First-principles data

Ga3As2Sb [P3m1]
functional: PBEsol
unit cell volume (Z = 1): 147.8 Å³

cubic SiP$_{2}$
functional: r²SCAN
unit cell volume (12 atoms): 187.7 Å³

Ti3SnN2 [P63/mmc]
functional: r²SCAN
unit cell volume: 151.4 Å³
number of formula units Z: 2

Mg$_{3}$Pd$_{2}$ intermetallic [R$\bar{3}$]
functional: r²SCAN
unit cell volume (hexagonal axes, Z = 9): 807.8 Å³

barium strontium ruthenium oxide (Ba$_{2}$SrRuO$_{6}$) [I4/m]
functional: r²SCAN
unit cell volume (Z = 2): 310.2 Å³

PrPdCu4 [F-43m]
functional: BEEF-vdW
unit cell volume: 385.4 Å³
number of atoms in the cell: 24
volume per atom: 16.06 Å³

Kr [R$\bar{3}$m]
functional: vdW-DF3-opt1
unit cell volume (hexagonal axes): 380.4 Å³
number of atoms in the cell: 9

Sc8Te7S5 [C2]
functional: r²SCAN
unit cell volume: 1058 Å³
number of formula units Z: 2
volume per atom: 26.45 Å³

PbRa$_{2}$TeO$_{6}$ [R$\bar{3}$]
functional: r²SCAN
unit cell volume (hexagonal axes, Z = 3): 503.1 Å³
volume per atom: 16.77 Å³

CsLiPaCl6 [P-31c]
functional: r²SCAN+rVV10
unit cell volume (Z = 2): 609.8 Å³
volume per atom: 33.88 Å³

NiIn intermetallic [Cmcm]
functional: r²SCAN
unit cell volume: 126.6 Å³
number of formula units Z: 4

cesium telluride (Cs$_{2}$Te) [Pnma]
functional: r²SCAN
unit cell volume: 638.8 Å³
number of atoms in the cell: 12
volume per atom: 53.23 Å³

Co$_{2}$PtCu$_{4}$ intermetallic [P1]
functional: EAM (force field)
unit cell volume: 81.25 Å³
number of formula units Z: 1
volume per atom: 11.61 Å³

cerium palladium antimonide (Ce$_{3}$Pd$_{6}$Sb$_{5}$) [Pmmn]
functional: r²SCAN
unit cell volume (28 atoms): 615.4 Å³

SnCdPAs [R3m]
functional: LDA
unit cell volume (hexagonal axes, Z = 3): 309.8 Å³

NaHg intermetallic [P6$_{3}$/mmc]
functional: r²SCAN
unit cell volume (8 atoms): 213.8 Å³

Zn$_{2}$PBr [I$\bar{4}$2d]
functional: SevenNet-0 (machine-learned potential)
unit cell volume: 398.7 Å³
number of formula units Z: 4

Ge$_{5}$Si$_{7}$C$_{4}$ [Pm]
functional: GFN1-xTB (tight binding)
unit cell volume: 269.4 Å³
number of formula units Z: 1
volume per atom: 16.84 Å³

zinc-blende SnC
functional: PBEsol
unit cell volume: 127.4 Å³
number of formula units Z: 4
volume per atom: 15.93 Å³

zinc manganese tungsten oxide (ZnMn$_{2}$WO$_{6}$) [R3]
functional: r²SCAN
unit cell volume (hexagonal axes): 333.6 Å³
number of atoms in the cell: 30

aluminum antimonide (AlSb) [P4$_{2}$/mnm]
functional: PBEsol
unit cell volume (Z = 4): 247.1 Å³

zinc copper indium sulfide (ZnCu$_{2}$In$_{2}$S$_{5}$) [P1]
functional: PET-OMAD-S (machine-learned potential)
unit cell volume: 409.4 Å³
number of formula units Z: 2

NaBa2TaO5 [Immm]
functional: PBEsol
unit cell volume (Z = 2): 304.5 Å³
volume per atom: 16.91 Å³

SrLuAuS3 [Cmcm]
functional: MACE-MPA-0 (machine-learned potential)
unit cell volume: 534.5 Å³
number of formula units Z: 4